Computed values

r2SCAN+rVV10 predicts that Tb5Se6 (C2/m) has a cell volume V (22 atoms) of 564.3 Å³.
r2SCAN+U+rVV10 predicts that K4Mn3Cl10 (I4/mmm) has a unit cell volume (34 atoms) of 883.3 Å³.
HSE06 gives copper(II) carbodiimide (CuCN2) (P63/mmc) a unit cell volume of 82.82 Å³ and a number of atoms in the cell of 8.
PBEsol gives K3NiO2 (P42/mnm) a conventional cell volume (12 atoms) of 249.7 Å³.
r2SCAN predicts that Li2MnS2 (I212121) has a unit cell volume of 363.4 Å³ and a number of formula units Z of 4.
PET-OMat-S (machine-learned potential) predicts that MnWB2 (Amm2) has a unit cell volume (8 atoms) of 76.18 Å³ and a volume per atom of 9.522 Å³.
r2SCAN gives Ni8Zn6SnGe (C2/m) a volume of the conventional unit cell of 777.0 Å³ and a number of formula units Z of 4.
PBEsol predicts that MnIn12 (Im-3) has a conventional cell volume of 625.0 Å³ and a number of atoms in the cell of 26.
r2SCAN gives K3LiIrO4 (C2/c) a volume of the unit cell (36 atoms) of 587.2 Å³ and a volume per atom of 16.31 Å³.
HSE06 predicts that Mn4VPtC2 (Immm) has a cell volume V (16 atoms) of 158.5 Å³ and a volume per atom of 9.907 Å³.
PET-OMat-S (machine-learned potential) predicts that Nb4Au3 (P6/mmm) has a cell volume (7 atoms) of 127.3 Å³.
HSE06 gives Rb2CdF2Cl2 (I4/mmm) a unit cell volume of 342.3 Å³ and a number of formula units Z of 2.